DFT results

Interstitial S in Zr<sub>3</sub>Zn<sub>2</sub>O (P4<sub>1</sub>32) was studied in r²SCAN, where its V(host + one S atom) − V(host) equals 18.8 Å^3 and its net cell magnetic moment change ΔM for one added S atom equals -4.66 μB.